DFT results

Q: What does DFT-PBEsol give for the CoSi2P3(010) surface in Imm2, orthorhombic (spin-paired calculation)?
A: The workfunction is 5.33 eV.